Simulation summary

| Compound | Theory | Conventional cell volume [Å³] | Number of formula units Z | Volume per atom [Å³] |
|---|---|---|---|---|
| B1 RbCl | PBEsol+D3 | 281.9 | 4 | 35.24 |